DFT results

Na2LiCa6N3Se3 (space group C2/m) by PET-MAD-S 1.6+D3(BJ) (machine-learned potential) -> unit cell volume (30 atoms) 580.5 Å³, volume per atom 19.35 Å³
Eu(OH)2I (space group P21/m) by r2SCAN -> volume of the unit cell (12 atoms) 184.0 Å³
Cu2Se (space group Pn-3m) by SOGGA11 -> unit cell volume 149.0 Å³, number of formula units Z 2
glaserite-type Na2BaMgP2O8 (space group P-3m1) by SevenNet-0+D3(BJ) (machine-learned potential) -> volume of the conventional unit cell (14 atoms) 172.5 Å³
ZrPtNi2Si4 (space group Pm) by r2SCAN -> conventional cell volume 116.4 Å³, number of formula units Z 1
MoAsF6 (space group R-3) by PBEsol -> unit cell volume (hexagonal axes) 343.7 Å³, number of atoms in the cell 24
CsAlO2 (space group Fd-3m) by PBE -> volume of the conventional unit cell 552.8 Å³, number of atoms in the cell 32
CdIn2GeAs4 (space group I-42m) by MACE-MPA-0+D3(BJ) (machine-learned potential) -> conventional cell volume 433.5 Å³, number of atoms in the cell 16